Computed values

Formula  Space group  Case  Theory  Remark  Result
Li2AgYBr6  C2  -  r²SCAN+rVV10  -  formation energy from the elements -1.62 eV/atom
CsNb4Br11  Pmma  self-trapped hole  r²SCAN+rVV10  -  self-trapping energy 0.10 eV; energy level above the valence band maximum 0.32 eV; lattice deformation energy 0.22 eV
SrCaAg2AsP  P-3m1, trigonal  (2+2) SL  GGA-PBEsol  -  formation energy from the elements -0.77 eV/atom
RhPt3Si4  Pm, monoclinic  -  r²SCAN  -  mean Bader basin volume V_Bader of Rh 16.6 Å³; mean Bader basin volume V_Bader of Pt 19.7 Å³; mean Bader basin volume V_Bader of Si 10.5 Å³
Co5Ni  C2/m, monoclinic  -  r²SCAN  -  Ni local moment 0.75 μ_B
Ni6AlCu  C2/m, monoclinic  -  GGA-PBEsol  doubtful: it relaxed to a cell whose proportions differ from the given one's by over 8%  cell volume per atom 10.8 Å³ per atom
tetragonal AlInAs2(100) [zincblende (110)] on an orthorhombic ScAlN2(110) [wurtzite (10-10)] substrate, lattice match 4  -  -  r²SCAN+rVV10 with HSE06 band edges  -  valence-band offset (AlInAs2 minus ScAlN2) 1.86 eV; conduction-band offset (AlInAs2 minus ScAlN2) -0.956 eV
La2Zn3  Cmcm  -  r²SCAN  -  stiffness matrix element C11 48.1 GPa; stiffness matrix element C12 31.5 GPa; stiffness matrix element C13 30.5 GPa; stiffness matrix element C22 84.6 GPa; stiffness matrix element C23 34.3 GPa; stiffness matrix element C33 96.9 GPa
Li5C16F3  P321, trigonal  -  r²SCAN  -  total magnetic moment per atom 0.00 μ_B/atom
SrNiSe3  P63mc  -  r²SCAN  -  cell volume per atom 23.2 Å³ per atom
NaCd2MnBr8  P2/m, monoclinic  -  r²SCAN+U+rVV10 shifted to the HSE06 gap  -  computed absorption onset relative to the band gap 0.12 eV; energy at which direct absorption first reaches 10 per micrometre 1.72 eV; direct optical absorption coefficient α at λ = 589 nm 8.4 per μm; theoretical maximum power conversion efficiency of a 0.5 μm thick solar cell from direct absorption 29.8 %
Cr2(PO4)Br  P21/c, monoclinic  -  r²SCAN+U  -  cell volume per atom 14.5 Å³ per atom
NdZn5  P6/mmm, hexagonal  -  r²SCAN  -  mean imaginary part of the interband dielectric function from 800 to 2500 nm 28
Sr5Rh2  C2/c  -  r²SCAN  -  cell volume per atom 34.2 Å³ per atom
ScTiN2  R-3m, rhombohedral  species: O2  r²SCAN  -  energy release (−ΔE) on reactive uptake of O2 7.80 eV per molecule; first-step gravimetric O2 capacity 2.6 %
C23H28NO3P  P1, triclinic  -  r²SCAN+rVV10  -  stiffness matrix element C24 -3.9 GPa; stiffness matrix element C25 -0.6 GPa; stiffness matrix element C26 0.3 GPa; stiffness matrix element C34 4.6 GPa; stiffness matrix element C35 -0.9 GPa; stiffness matrix element C36 0.5 GPa
CsPtS2  Cmcm, orthorhombic  -  r²SCAN+rVV10 shifted to the HSE06 gap  -  high-frequency dielectric constant ε∞ 14.3; long-wavelength birefringence 3.733; birefringence value (Δn) at λ = 589 nm 2.347; energy at which direct absorption first reaches 1 per micrometre 0.82 eV
Ca2BiIrO8  Cmmm, orthorhombic  -  r²SCAN  -  me* 2.90 mₑ
Ba2MnS3  Pnma  -  r²SCAN+rVV10  without LO-TO splitting  highest Γ-point phonon frequency 321 cm⁻¹
CdZn7S5Se3  P3m1, trigonal  -  sX-LDA  -  computed lowest direct band-gap energy E_dir 2.134 eV
BaLaGaS4  P21/m, monoclinic  mobile holes (h⁺)  HSE06+SOC  -  Seebeck coefficient at 300 K and a carrier concentration of 1e+18 cm⁻³ 530 uV/K; Seebeck coefficient at 300 K and a carrier concentration of 1e+19 cm⁻³ 334 uV/K; Seebeck coefficient at 300 K and a carrier concentration of 1e+20 cm⁻³ 154 uV/K; Seebeck coefficient at 300 K and a carrier concentration of 1e+21 cm⁻³ 29 uV/K
GaAl3P3Sb  R3m, rhombohedral  -  HSE  -  elastic stiffness constant C13 40.41 GPa; elastic stiffness constant C33 157.1 GPa; elastic stiffness constant C44 41.28 GPa; VRH Poisson's ratio 0.255; HV (empirical estimate) 6.960 GPa; speed of sound (longitudinal, polycrystalline) 6.445 km s⁻¹
CaAu10Ga2  Fmmm  -  r²SCAN  -  unscreened free-carrier plasma energy ħω_p 5.10 eV; minimum unscreened ħω_p over polarizations 4.52 eV; plasmonic quality factor −ε1/ε2 at 633 nm 1.0; solar absorptance at zero transmittance 26 %; daylight transmittance of a 10 nm film 30 %; hyperbolic spectral bandwidth Δ(ħω) 0.00 eV
La4SbTe7  P-4m2  -  r²SCAN+rVV10  -  abs. cross section per particle volume (small sphere in water, 400–700 nm) 11 μm²/μm³; abs. cross section per particle volume (small sphere in water, 700–1350 nm) 13 μm²/μm³